Simulation summary

When triclinic RbH2S3 (P1) is calculated with r²SCAN+rVV10, the theoretical density is 2.16 g/cc and the cohesive energy per atom is 2.92 eV atom⁻¹.
We ran r²SCAN+rVV10 on the (001) surface of TiSnS3 (Pnma) (ending in S over Sn, from the bulk band edges) and found that its CBM depth below vacuum is 4.93 eV.
When monoclinic Ca3Ag4Al2 intermetallic (C2/m) is calculated with r2SCAN meta-GGA, the 4d orbital population per Ag atom (occupied states) is 9.8, the occupied Ag 4d band center relative to the Fermi level is -5.19 eV, the 3p orbital population per Al atom (occupied states) is 2.9 and the occupied Al 3p band center relative to the Fermi level is -2.09 eV.
When Na3ScCl6 (R3) (on the lattice of Na3LuCl6) is calculated with HSE06 hybrid DFT, the calculated lowest direct bandgap is 5.795 eV.
When the F-43m GaSb(110)/F-43m AlSb(110) heterointerface is calculated with r²SCAN+rVV10 with HSE06 band edges (remark: this method missed its lab check), the conduction band step from AlSb to GaSb is -0.42 eV. When the interface of GaSb with AlSb is measured, the conduction band offset is 0.487 eV (AlSb's edge is the higher, 300 K).
When hexagonal CaAg3Zn2 intermetallic (P63/mmc) is calculated with r2SCAN meta-GGA, the unscreened Drude ħω_p is 6.47 eV, the minimum Drude plasma frequency over polarization directions is 5.66 eV, the energy of the lowest-lying plasmon is 3.02 eV, the width of the transparent window on the high-energy side of the plasmon is 0.00 eV, the quasi-static Q_LSPR (−ε1/ε2) at 633 nm is 1.3 and the solar absorptance of an opaque sample is 20 %.
We ran r2SCAN meta-GGA on rhombohedral magnesium aluminium oxide (R3m) and found that its distance between the nearest aluminum and oxygen atoms is 1.82 Å and its distance between the nearest magnesium and oxygen atoms is 1.91 Å.
When trigonal La2SiBr2 (P-3m1) is calculated with r²SCAN+rVV10, the VB1–VB2 splitting is 0.00 eV.